Calculated properties

AgMgTe3Y (space group P2_1/m) was studied in r2SCAN+rVV10 shifted to the HSE06 gap, where its refractive index at long wavelengths equals 3.15, its electronic permittivity equals 9.90, its refractive index at 589 nm equals 3.82, its birefringence at long wavelengths equals 0.130, its birefringence at 589 nm equals 0.144 and its onset of direct absorption at 1 per μm equals 1.22 eV.

Within r2SCAN shifted to the HSE06 gap, BiGd3O14Ru4 (space group R-3m) is found to have a refractive index at long wavelengths of 2.92, an electronic permittivity of 8.54, a refractive index at 589 nm of 2.41, a birefringence at long wavelengths of 0.317, a birefringence at 589 nm of 0.247 and an onset of direct absorption at 1 per μm of 1.62 eV.

Within r2SCAN shifted to the HSE06 gap, CFKO3Zn (space group P-6c2) is found to have a refractive index at long wavelengths of 1.56, an electronic permittivity of 2.44, a refractive index at 589 nm of 1.57, a birefringence at long wavelengths of 0.115, a birefringence at 589 nm of 0.121 and a Abbe number of 71.

Within r2SCAN+rVV10 shifted to the HSE06 gap, InKP (space group C2/m) is found to have a refractive index at long wavelengths of 2.81, an electronic permittivity of 7.89, a refractive index at 589 nm of 3.38, a birefringence at long wavelengths of 0.353, a birefringence at 589 nm of 0.586 and an onset of direct absorption at 1 per μm of 1.58 eV.

Within r2SCAN shifted to the HSE06 gap, BrCeH2S2 (space group P2_1/m) is found to have a refractive index at long wavelengths of 1.96, an electronic permittivity of 3.83, a refractive index at 589 nm of 2.00, a birefringence at long wavelengths of 0.025, a birefringence at 589 nm of 0.029 and a Abbe number of 35.

CdGeO8P2 (space group C2/m) was studied in r2SCAN shifted to the HSE06 gap, where its refractive index at long wavelengths equals 1.71, its electronic permittivity equals 2.92, its refractive index at 589 nm equals 1.72, its birefringence at long wavelengths equals 0.044, its birefringence at 589 nm equals 0.046 and its Abbe number equals 68.

Within r2SCAN+U shifted to the HSE06 gap, α-FeNaO2 is found to have a refractive index at long wavelengths of 1.99, an electronic permittivity of 3.97, a refractive index at 589 nm of 2.07, a birefringence at long wavelengths of 0.187, a birefringence at 589 nm of 0.227 and a Abbe number of 17.

AsO4Rh (space group I4_1md) was studied in r2SCAN shifted to the HSE06 gap, where its refractive index at long wavelengths equals 2.49, its electronic permittivity equals 6.22, its refractive index at 589 nm equals 2.69, its birefringence at long wavelengths equals 0.260, its birefringence at 589 nm equals 0.252 and its onset of direct absorption at 1 per μm equals 2.54 eV.

Within r2SCAN shifted to the HSE06 gap, CdO12Pu3Rb2 (space group P1) is found to have a refractive index at long wavelengths of 2.08, an electronic permittivity of 4.34, a refractive index at 589 nm of 2.26, a birefringence at long wavelengths of 0.111, a birefringence at 589 nm of 0.285 and an onset of direct absorption at 1 per μm of 2.41 eV.

Within r2SCAN+rVV10 shifted to the HSE06 gap, Sn(IO3)4 (space group P-1) is found to have a refractive index at long wavelengths of 2.04, an electronic permittivity of 4.17, a refractive index at 589 nm of 2.10, a birefringence at long wavelengths of 0.151, a birefringence at 589 nm of 0.169 and a Abbe number of 24.

Within r2SCAN+rVV10 shifted to the HSE06 gap, Ba2FeS5Sb (space group Pnma) is found to have a refractive index at long wavelengths of 2.48, an electronic permittivity of 6.14, a refractive index at 589 nm of 2.74, a birefringence at long wavelengths of 0.022, a birefringence at 589 nm of 0.037 and an onset of direct absorption at 1 per μm of 2.38 eV.

MgMoF6 (space group P-31c) was studied in r2SCAN+U shifted to the HSE06 gap, where its refractive index at long wavelengths equals 1.57, its electronic permittivity equals 2.46, its refractive index at 589 nm equals 1.59, its birefringence at long wavelengths equals 0.017, its birefringence at 589 nm equals 0.018 and its onset of direct absorption at 1 per μm equals 5.27 eV.

C9H8O4 (space group P-1) was studied in r2SCAN+rVV10 shifted to the HSE06 gap, where its refractive index at long wavelengths equals 1.68, its electronic permittivity equals 2.81, its refractive index at 589 nm equals 1.71, its birefringence at long wavelengths equals 0.137, its birefringence at 589 nm equals 0.162 and its Abbe number equals 30.

Within r2SCAN+rVV10 shifted to the HSE06 gap, Ag2Cl8NaTh (space group P2/m) is found to have a refractive index at long wavelengths of 3.26, an electronic permittivity of 10.7, a refractive index at 589 nm of 1.82, a birefringence at long wavelengths of 3.011, a birefringence at 589 nm of 0.072 and an onset of direct absorption at 1 per μm of 0.37 eV.

CrO6ScSr3 (space group R-3c) was studied in r2SCAN+U shifted to the HSE06 gap, where its refractive index at long wavelengths equals 1.95, its electronic permittivity equals 3.80, its refractive index at 589 nm equals 1.99, its birefringence at long wavelengths equals 0.108, its birefringence at 589 nm equals 0.123 and its Abbe number equals 37.

Within r2SCAN shifted to the HSE06 gap, EuLaO7Zr2 (space group Imma) is found to have a refractive index at long wavelengths of 1.99, an electronic permittivity of 3.96, a refractive index at 589 nm of 2.03, a birefringence at long wavelengths of 0.005, a birefringence at 589 nm of 0.006 and a Abbe number of 27.